We ran r2SCAN meta-GGA on ThAgSbO (space group P4/nmm) and found that its mean atomic volume is 20.6 Å3/atom.
When Zr2CS MAX phase is calculated with rSCAN (remark: doubtful: it includes the strain energy of another functional's geometry), the heat of formation is -1.59 eV per atom.
We ran r2SCAN meta-GGA on LiN (space group Pmmm) and found that its highest zone-centre vibrational wavenumber excluding the longitudinal-optical (LO) shift is 1558 cm-1, its minimum optical vibrational frequency is 245 cm-1 and its RMS phonon frequency is 577 cm-1.
When Al2NP (space group R3m) (-2.4% biaxial strain in the (0001) plane) is calculated with PET-MAD-S 1.6+D3(BJ) (machine-learned potential), the strain energy is 12.40 meV per atom and the mean in-plane stress σ_∥ (positive = tensile) is -5.723 GPa.
We ran r2SCAN, for the best-conducting or the mean polarisation on NaLi5Sn2 (space group I41/amd) and found that its ħω_p of the lowest plasmon (most conductive polarisation or polarisation average) is 2.04 eV.
We ran r2SCAN meta-GGA on Li5(CN2)N (space group P3m1) and found that its D_calc is 1.70 g/cm³, its decomposition energy ΔE_d (compound minus competing phases) is 42 meV per atom and its atomization energy per atom is 3.90 eV per atom.
When NaMgAs (space group P4/nmm) (+2% biaxial strain in the (001) plane) is calculated with TASK, the harmonic average of the effective mass of holes over crystal directions is 0.518 mₑ.
We ran r2SCAN+rVV10 on γ-MnS and found that its maximum magnetic moment on an individual atom is 4.11 Bohr magnetons, its spontaneous magnetization is 0.00 T and its E(lowest non-FM order) − E(FM) is -188 meV per magnetic atom. Experimentally, it has an ordered moment of 5 μB (wurtzite, for Mn).
We ran HSE06 hybrid DFT on LiBiO2 (space group P-3m1) and found that its computed smallest direct band-gap energy E_g,dir is 3.15 eV.
We ran PBEsol+DMFT at 600 K on BiMnO(AsO4) (space group P-1) and found that its magnetic-ion PDOS normalized to the total DOS at the poorer DMFT gap edge (0 when the gap is absent or determined by a wide band) is 0.0 % and its mean long-time local moment on manganese in dynamical mean-field theory is 4.9 Bohr magnetons.
We ran DFT (PBE) on PuZr2Si2Sb2 (space group I4/mmm) and found that its D_calc is 7.88 g/cm³, its decomposition energy ΔE_d (compound minus competing phases) is 120 meV per atom, its atomization energy per atom is 4.96 eV per atom and its D(E_F) is 0.81 per eV per atom.
When Na5SbF4 (space group P-3m1) is calculated with r2SCAN+rVV10, the total magnetic moment per atom is 0.00 μB per atom.
We ran PBEsol on HSE06 bands + spin-orbit coupling on Na2Te (space group Fm-3m) (at 2 GPa) and found that its isotropically averaged electron mobility μ_e at room temperature is 166.4 cm2/V·s.
We ran DFT (PBEsol) on the (100) face of Ga3AsSb2 (space group I-4m2) (8.4 Å film) and found that its E_surf is 0.57 J m-2.
When CaCuO2 (space group P4/mmm) is calculated with revPBE, the mean atomic volume is 12.3 Å3/atom.
We ran DFT (PBEsol) on Ca3Ga3SnGe2H3 (space group R3) (remark: doubtful) and found that its ε_∞ (isotropic average) is 17.65 and its zero-frequency electronic refractive index (directional average) is 4.201.
When GaAl6P7 (space group R3m) is calculated with GFN1-xTB (tight binding), the lowest optical phonon frequency at Γ (imaginary shown as negative) is 47.15 cm-1.
When K5Li4Au (space group P-3m1) is calculated with r2SCAN meta-GGA, the integrated solar absorptance A_sol of an optically flat surface is 18 %, the LSPR quality factor −ε′/ε″ (λ = 555 nm) is 2.65, the reflectance at 555 nm is 75 %, the luminous transmittance in daylight (10 nm film) is 78 % and the 555 nm reflectivity contrast between light polarizations is 39 points.
When La2W2C3 (space group C2/m) is calculated with r2SCAN meta-GGA, the D_calc is 9.61 g/cm³, the atomization energy per atom is 6.90 eV per atom and the D(E_F) is 0.57 per eV per atom.
We ran r2SCAN meta-GGA on HfNi4As2 (space group P42/mnm) and found that its heat of formation is -0.51 eV per atom.
When SnSe2 (space group P-3m1) (on the lattice of SnS2) is calculated with PBE+D3(BJ) (remark: doubtful: the gap is so narrow that the bands may be crossed or inverted), the computed smallest direct gap is 1.154 eV. Experimentally, unstrained SnSe2 (CdI2 type, P-3m1) has a smallest direct gap of 1.62 eV (single crystal, 300 K, forbidden direct transitions, optical absorption edge).
We ran DFT (PBEsol) on γ-TiAl (space group P4/mmm) (-1.6% uniaxial strain along [110]) and found that its electron-phonon mass enhancement parameter λ is 0.454 and its electronic mean free path ℓ at room temperature is 4.951 nm.
When SnOsSe (space group Pmn21) is calculated with r2SCAN+rVV10, the computed energy gap is 0.75 eV.
When RuAs2Te (space group P-1) is calculated with r2SCAN meta-GGA, the heat of formation is -0.31 eV per atom.